{"compound": "4H-SiC:Al ([Al] = 10^17.55 cm⁻³, growth temperature 1500 °C, anion share 0.8)", "method": "HSE06 defect energies in mass action", "remark": "in holes, at the solubility limit", "base-10 logarithm of the doping limit per cm³": 18.04}